Within r²SCAN, potassium silver fluoride (KAgF<sub>5</sub>) [C2/m] is found to have a width of the energy range where the principal components of Re ε differ in sign of 2.94 eV and an absorptive part ε<sub>2</sub> of the interband dielectric function averaged from 800 to 2500 nm of 0.05.
intermetallic Sr<sub>3</sub>Pt<sub>7</sub>Al<sub>2</sub> [R-3m] was studied in r²SCAN, where its width of the energy range where the principal components of Re ε differ in sign equals 0.00 eV and its absorptive part ε<sub>2</sub> of the interband dielectric function averaged from 800 to 2500 nm equals 46.
Within r²SCAN, MgAg2Ga5 [Pbam] is found to have a width of the energy range where the principal components of Re ε differ in sign of 0.00 eV and an absorptive part ε<sub>2</sub> of the interband dielectric function averaged from 800 to 2500 nm of 68.
copper gold germanide (Cu<sub>6</sub>AuGe<sub>2</sub>) [P-62m] was studied in r²SCAN, where its width of the energy range where the principal components of Re ε differ in sign equals 0.00 eV and its absorptive part ε<sub>2</sub> of the interband dielectric function averaged from 800 to 2500 nm equals 64.
intermetallic TiVMo<sub>6</sub> [P4/mmm] was studied in r²SCAN, where its width of the energy range where the principal components of Re ε differ in sign equals 0.00 eV and its absorptive part ε<sub>2</sub> of the interband dielectric function averaged from 800 to 2500 nm equals 43.
thorium iridium bromide (Th<sub>2</sub>IrBr<sub>2</sub>) [R-3m] was studied in r²SCAN+rVV10, where its width of the energy range where the principal components of Re ε differ in sign equals 0.14 eV and its absorptive part ε<sub>2</sub> of the interband dielectric function averaged from 800 to 2500 nm equals 9.5.
intermetallic Sc<sub>4</sub>PtAg<sub>3</sub> [P4/mmm] was studied in r²SCAN, where its width of the energy range where the principal components of Re ε differ in sign equals 0.00 eV and its absorptive part ε<sub>2</sub> of the interband dielectric function averaged from 800 to 2500 nm equals 15.
Within r²SCAN, intermetallic BaCuIn<sub>3</sub> [I4mm] is found to have a width of the energy range where the principal components of Re ε differ in sign of 0.00 eV and an absorptive part ε<sub>2</sub> of the interband dielectric function averaged from 800 to 2500 nm of 24.
Within r²SCAN, intermetallic Sr<sub>2</sub>AgSn [P4/mmm] is found to have a width of the energy range where the principal components of Re ε differ in sign of 0.41 eV and an absorptive part ε<sub>2</sub> of the interband dielectric function averaged from 800 to 2500 nm of 19.
strontium iridium tin arsenide (Sr<sub>2</sub>Ir<sub>4</sub>SnAs<sub>3</sub>) [P-4m2] was studied in r²SCAN, where its width of the energy range where the principal components of Re ε differ in sign equals 0.00 eV and its absorptive part ε<sub>2</sub> of the interband dielectric function averaged from 800 to 2500 nm equals 34.
intermetallic CaCu<sub>2</sub>Zn<sub>2</sub> [I4/mmm] was studied in r²SCAN, where its width of the energy range where the principal components of Re ε differ in sign equals 0.00 eV and its absorptive part ε<sub>2</sub> of the interband dielectric function averaged from 800 to 2500 nm equals 38.
Within r²SCAN, CaCuIn6 [P4/mmm] is found to have a width of the energy range where the principal components of Re ε differ in sign of 0.00 eV and an absorptive part ε<sub>2</sub> of the interband dielectric function averaged from 800 to 2500 nm of 50.